DFT results

When Ca2PdPtIn12 (I4/mmm) is calculated with PET-OMat-S (machine-learned potential), the unit cell volume (Z = 2) is 841.8 Å³ and the volume per atom is 26.31 Å³. When Mn2CoPt9 (P-3m1) is calculated with HSE06 hybrid DFT (remark: not the ground state), the volume of the unit cell (12 atoms) is 179.1 Å³. We ran MS1 on W2NiAl3 (R-3m) and found that its conventional cell volume (hexagonal axes, Z = 3) is 244.3 Å³. When IrRu3Si4 (Pm) is calculated with DFT (PBEsol), the cell volume (Z = 1) is 107.0 Å³. When Cu5Al (P-62m) is calculated with r2SCAN meta-GGA, the unit-cell volume (Z = 1) is 71.07 Å³. We ran r2SCAN meta-GGA on UAu2Al2 (P4/nmm) and found that its conventional cell volume (Z = 2) is 199.2 Å³. When titanium mononitride (TiN) (P-62m) is calculated with MS0, the unit cell volume (6 atoms) is 63.34 Å³. We ran DFT-LDA on InGaNAs (P3m1) and found that its cell volume (Z = 1) is 71.88 Å³. We ran r2SCAN meta-GGA on YFeC (I4/mmm) and found that its volume of the conventional unit cell is 399.8 Å³ and its number of atoms in the cell is 24. We ran AM05 on monoclinic trisodium hexafluoroaluminate and found that its unit cell volume (20 atoms) is 243.4 Å³. When KBaSb (P-62m) is calculated with r2SCAN meta-GGA, the unit cell volume is 368.9 Å³, the number of formula units Z is 3 and the volume per atom is 40.99 Å³. We ran r²SCAN+rVV10 on sodium lanthanum oxide (NaLaO2) (I41/amd) and found that its volume of the conventional unit cell is 259.5 Å³, its number of atoms in the cell is 16 and its volume per atom is 16.22 Å³. We ran DFT-LDA on Sc4CSeS2 (I4/mmm) and found that its cell volume V (16 atoms) is 258.6 Å³ and its volume per atom is 16.16 Å³. We ran DFT (PBEsol) on IrPt3 (P4/nmm) and found that its volume of the unit cell (8 atoms) is 118.3 Å³. We ran r²SCAN+rVV10 on NaPt2Te3 (P-3m1) and found that its volume of the conventional unit cell (12 atoms) is 316.0 Å³ and its volume per atom is 26.33 Å³. We ran r2SCAN meta-GGA on Li2Gd2InSn (P-4m2) and found that its unit-cell volume (6 atoms) is 147.7 Å³ and its volume per atom is 24.61 Å³. When Pb3Si5 (I-42m) is calculated with HSE12, the cell volume V is 423.6 Å³ and the number of atoms in the cell is 16. When Rb15Ag8Tb8CuCl48 (R3m) is calculated with r²SCAN+rVV10, the volume of the conventional unit cell (hexagonal axes, Z = 3) is 7116 Å³. We ran DFT (PBEsol) on MgMnTe2 (P3m1) and found that its unit-cell volume (12 atoms) is 383.7 Å³ and its volume per atom is 31.98 Å³. We ran DFT (PBEsol) on NaLiLa2Ti4O12 (I4/mmm) and found that its conventional cell volume is 459.6 Å³ and its number of formula units Z is 2. We ran r2SCAN meta-GGA on Mg2SeTe (I-42d) and found that its unit cell volume is 475.4 Å³ and its number of atoms in the cell is 16. We ran r2SCAN meta-GGA on Hf2Se3 (R-3) and found that its unit cell volume (hexagonal axes) is 684.0 Å³ and its number of atoms in the cell is 30. We ran rMS-RPBEl on CdI2-type nickel ditelluride and found that its unit-cell volume (Z = 1) is 66.42 Å³. We ran r2SCAN meta-GGA on FeB-type YNi and found that its volume of the unit cell (Z = 4) is 160.7 Å³ and its volume per atom is 20.09 Å³. We ran SevenNet-l3i5 (machine-learned potential) on BaAuAg (C2/m) and found that its cell volume is 359.7 Å³ and its number of atoms in the cell is 12. When MgZn2WAs4 (I-42m) is calculated with r2SCAN meta-GGA, the unit-cell volume is 380.5 Å³ and the number of atoms in the cell is 16. We ran r2SCAN meta-GGA on ThNi2H2 (P6/mmm) and found that its volume of the conventional unit cell (5 atoms) is 56.45 Å³. We ran r²SCAN+U+rVV10 on KAg2MnBr8 (P-1) and found that its conventional cell volume is 357.8 Å³, its number of formula units Z is 1 and its volume per atom is 29.82 Å³. When Na2YInSe4 (P2/c) is calculated with r2SCAN meta-GGA, the conventional cell volume is 396.3 Å³, the number of atoms in the cell is 16 and the volume per atom is 24.77 Å³. When NiSb2Se6 (C2/m) is calculated with rVV10, the cell volume is 458.4 Å³ and the number of formula units Z is 2. When SnTaAsO6 (P312) is calculated with MACE-MPA-0 (machine-learned potential), the volume of the conventional unit cell (Z = 1) is 111.4 Å³. We ran r2SCAN meta-GGA on V5Mo (P-3m1) and found that its conventional cell volume is 81.69 Å³ and its number of atoms in the cell is 6.